Al₂O₃(100) (β-gallia structure)/CoAl(110) interface
functional: r²SCAN+rVV10
vertical distance across the interface: 2.40 Å

HfC(110) (rock salt structure)/Cu(111) interface
functional: r²SCAN+rVV10
vertical distance across the interface: 1.86 Å

CaF₂(110) (fluorite structure)/W(110) interface
functional: r²SCAN+rVV10
vertical distance across the interface: 2.29 Å

MgF₂(101) (rutile structure)/Pt₃Sn(111) interface
functional: r²SCAN+rVV10
vertical distance across the interface: 2.49 Å

GeO₂(110) (rutile structure)/Co(0001) interface
functional: r²SCAN+rVV10
vertical distance across the interface: 1.93 Å

Ga₂O₃(0001) (corundum structure)/Ir(111) interface
functional: r²SCAN+rVV10
vertical distance across the interface: 2.18 Å

Ag(001) on LiTaO3(10−10) (lithium niobate structure)
functional: r²SCAN+rVV10
vertical distance across the interface: 1.97 Å

ScPO₄(100) (zircon structure)/Al(111) interface
functional: r²SCAN+rVV10
vertical distance across the interface: 2.07 Å